PET-OMAD-S (machine-learned potential) gives Ir1 Pt1 Si2 (#31) a conventional cell volume (Z = 2) of 115.5 Å³ and a volume per atom of 14.44 Å³.
HISS predicts that HfCrSi2C4 (P3m1) has a unit-cell volume of 94.43 Å³, a number of atoms in the cell of 8 and a volume per atom of 11.80 Å³.
DFT (r2SCAN) predicts that Y3Ni6Ga2 (Im-3m) has a cell volume (44 atoms) of 693.4 Å³.
HSE12s predicts that C1 Te1 V2 (#194) has a volume of the conventional unit cell (8 atoms) of 108.3 Å³.
PBE+D3(BJ) gives HfZrSe4 (P-3m1) a volume of the conventional unit cell of 145.7 Å³ and a number of formula units Z of 1.
DFT (r2SCAN) gives Al1 Ni3 (#225) a unit-cell volume (16 atoms) of 176.0 Å³.
DFT (PBE) predicts that SnP3 (R-3m) has a volume of the conventional unit cell (hexagonal axes) of 519.8 Å³ and a number of formula units Z of 6.
DFT (PBEsol) gives Nb1 Re2 Ta1 (#12) a conventional cell volume of 126.9 Å³, a number of formula units Z of 2 and a volume per atom of 15.87 Å³.
DFT (r2SCAN) predicts that N6 Sn2 Zr7 (#166) has a unit-cell volume (hexagonal axes, Z = 3) of 641.2 Å³.
hybrid DFT (HSE06) gives Co1 Ru1 Sc4 (#97) a unit cell volume (Z = 2) of 230.5 Å³.
DFT (r2SCAN) gives Ba2 Bi1 O6 Sm1 (#148) a unit cell volume (hexagonal axes, Z = 3) of 491.7 Å³ and a volume per atom of 16.39 Å³.
revTPSS gives B1 CdO a volume of the unit cell of 105.8 Å³ and a number of formula units Z of 4.
DFT (PBEsol) predicts that Pb2 S1 Te2 Zn1 (#139) has a unit-cell volume (12 atoms) of 353.2 Å³.
hybrid DFT (HSE06) predicts that melilite-type Ba$_{2}$MgGe$_{2}$O$_{7}$ has a volume of the unit cell (Z = 2) of 392.2 Å³.
revPBE+D3 gives elpasolite Cs$_{2}$AgBiCl$_{6}$ a cell volume of 1285 Å³ and a number of atoms in the cell of 40.
PBEsol+D3(BJ) gives cubic Li$_{2}$S a unit cell volume (12 atoms) of 174.7 Å³.